According to phonons at Γ and the response to a field (r2SCAN), Sc₂SeS₂ (No. 12) (temperature: 300, bands: hse06, carriers: holes, doping: 19) has a total (electronic + ionic) dielectric constant passed to AMSET of 19.7 and an effective polar optical phonon energy of 44 meV.